{"compound": "Hf4BC2", "space_group": "Cmcm", "method": "DFT (r2SCAN)", "average Bader charge of Hf [e]": 1.63, "average Bader charge of B [e]": -2.10, "average Bader charge of C [e]": -2.22}
{"compound": "RbC2N2I3", "space_group": "Pmmn", "method": "r2SCAN+rVV10", "average Bader charge of Rb [e]": 0.88, "average Bader charge of C [e]": 0.77, "average Bader charge of N [e]": -1.34, "average Bader charge of I [e]": 0.09}
{"compound": "Co2RhSe12Ta4", "space_group": "C2/m", "method": "r2SCAN+rVV10", "average Bader charge of Co [e]": 0.23, "average Bader charge of Rh [e]": 0.09, "average Bader charge of Ta [e]": 1.74, "average Bader charge of Se [e]": -0.63}
{"compound": "C12H12N2O2", "space_group": "C2/c", "method": "r2SCAN+rVV10", "average Bader charge of C [e]": 0.13, "average Bader charge of H [e]": 0.08, "average Bader charge of O [e]": -0.63, "average Bader charge of N [e]": -0.67}
{"compound": "TaPd6Pt", "space_group": "I4/mmm", "method": "DFT (r2SCAN)", "average Bader charge of Ta [e]": 1.75, "average Bader charge of Pd [e]": -0.17, "average Bader charge of Pt [e]": -0.71}
{"compound": "AuPtSb", "space_group": "C2/m", "method": "DFT (r2SCAN)", "average Bader charge of Pt [e]": -0.56, "average Bader charge of Au [e]": -0.24, "average Bader charge of Sb [e]": 0.80}
{"compound": "C8H12Ag2FeN4O2S2", "space_group": "P21/c", "method": "r2SCAN+rVV10", "average Bader charge of Ag [e]": 0.45, "average Bader charge of Fe [e]": 1.45, "average Bader charge of C [e]": 0.29, "average Bader charge of O [e]": -1.28, "average Bader charge of N [e]": -1.41, "average Bader charge of H [e]": 0.10}
{"compound": "GeO4Si", "space_group": "I-4", "method": "DFT (r2SCAN)", "average Bader charge of Ge [e]": 2.60, "average Bader charge of Si [e]": 3.34, "average Bader charge of O [e]": -1.49}
{"compound": "AgScSi", "space_group": "Pnma", "method": "DFT (r2SCAN)", "average Bader charge of Sc [e]": 1.57, "average Bader charge of Ag [e]": -0.55, "average Bader charge of Si [e]": -1.02}
{"compound": "LaMnSb2", "space_group": "P4/nmm", "method": "r2SCAN+rVV10", "average Bader charge of La [e]": 1.47, "average Bader charge of Mn [e]": 0.51, "average Bader charge of Sb [e]": -0.99}
{"compound": "NaO4Rb3Ti", "space_group": "P2_1/c", "method": "DFT (r2SCAN)", "average Bader charge of Rb [e]": 0.82, "average Bader charge of Na [e]": 0.86, "average Bader charge of Ti [e]": 2.14, "average Bader charge of O [e]": -1.37}
{"compound": "FeB (iron monoboride)", "space_group": "Cmcm", "method": "DFT (r2SCAN)", "average Bader charge of Fe [e]": 0.54, "average Bader charge of B [e]": -0.54}
{"compound": "Rh3Si2", "space_group": "P-3m1", "method": "DFT (r2SCAN)", "average Bader charge of Rh [e]": -0.70, "average Bader charge of Si [e]": 1.05}
{"compound": "RbFeF4", "space_group": "Pbcm", "method": "r2SCAN+U", "average Bader charge of Rb [e]": 0.92, "average Bader charge of Fe [e]": 2.15, "average Bader charge of F [e]": -0.77}
{"compound": "AlSe (aluminium monoselenide)", "space_group": "R3m", "method": "r2SCAN+rVV10", "average Bader charge of Se [e]": -1.49}
{"compound": "OPdScY2", "space_group": "P4/mmm", "method": "DFT (r2SCAN)", "average Bader charge of Y [e]": 1.50, "average Bader charge of Sc [e]": 1.28, "average Bader charge of Pd [e]": -2.71, "average Bader charge of O [e]": -1.58}
{"compound": "Sr2CaAu4Sn3", "space_group": "P-4m2", "method": "DFT (r2SCAN)", "average Bader charge of Sr [e]": 1.44, "average Bader charge of Ca [e]": 1.36, "average Bader charge of Au [e]": -1.13, "average Bader charge of Sn [e]": 0.10}
{"compound": "Y3Pd12Sn", "space_group": "P4/mmm", "method": "DFT (r2SCAN)", "average Bader charge of Y [e]": 1.73, "average Bader charge of Pd [e]": -0.51, "average Bader charge of Sn [e]": 0.88}
{"compound": "CIn2Ti2", "space_group": "R-3m", "method": "DFT (r2SCAN)", "average Bader charge of Ti [e]": 1.48, "average Bader charge of In [e]": -0.40, "average Bader charge of C [e]": -2.15}
{"compound": "Mo4ReV5", "space_group": "P4/mmm", "method": "DFT (r2SCAN)", "average Bader charge of V [e]": 0.73, "average Bader charge of Mo [e]": -0.61, "average Bader charge of Re [e]": -1.19}
{"compound": "LaMg5", "space_group": "P6/mmm", "method": "DFT (r2SCAN)", "average Bader charge of La [e]": 1.09}
{"compound": "Bi2WO4(TeO3)2", "space_group": "C2/c", "method": "r2SCAN+rVV10", "average Bader charge of Bi [e]": 2.09, "average Bader charge of W [e]": 3.08, "average Bader charge of Te [e]": 2.40, "average Bader charge of O [e]": -1.21}
{"compound": "Mn2PdTe6", "space_group": "P-31m", "method": "r2SCAN+rVV10", "average Bader charge of Mn [e]": 0.84, "average Bader charge of Pd [e]": -0.12, "average Bader charge of Te [e]": -0.26}
{"compound": "GeMn3N", "space_group": "Cmcm", "method": "DFT (r2SCAN)", "average Bader charge of Mn [e]": 0.87, "average Bader charge of Ge [e]": -0.95, "average Bader charge of N [e]": -1.64}